Computed values

| Compound | Space group | Functional | Result |
|---|---|---|---|
| AgGaSeS | I212121 | MACE-MPA-0 (machine-learned potential) | cell volume V (Z = 4) 383.2 Å³ |
| As₂CaPt₄ | P4₂/mnm | r2SCAN | cell volume V 244.9 Å³; number of formula units Z 2 |
| BiInSe3 | P21/m | r²SCAN+D3(BJ)-ATM | cell volume V (Z = 2) 282.0 Å³ |
| ZrSi4C5 | I-4 | HSEsol | cell volume V 224.1 Å³; number of formula units Z 2; volume per atom 11.20 Å³ |
| Al₇Au₄Y₃ | C2/m | r2SCAN | cell volume V (28 atoms) 532.6 Å³; volume per atom 19.02 Å³ |
| Ag₂Mo | R3̄m | BEEF-vdW | cell volume V (hexagonal axes, 9 atoms) 155.7 Å³ |
| Mg₃S₂Se | Cm | HSE06 | cell volume V (Z = 4) 571.1 Å³; volume per atom 23.79 Å³ |
| Ba₃FInO₄ | I4/mcm | SevenNet-l3i5 (machine-learned potential) | cell volume V (36 atoms) 684.8 Å³ |
| HfCuGe2 | P4/nmm | r2SCAN | cell volume V (Z = 2) 128.6 Å³ |
| GaHg₃Sr₄ | Pmm2 | r²SCAN+SOC | cell volume V (8 atoms) 257.8 Å³; volume per atom 32.22 Å³ |
| SrTaCu2As3 | P42/mnm | r2SCAN | cell volume V 605.9 Å³; number of formula units Z 4; volume per atom 21.64 Å³ |
| Al₃GaP₂Sb₂ | R3m | PBEsol | cell volume V (hexagonal axes, 24 atoms) 588.6 Å³ |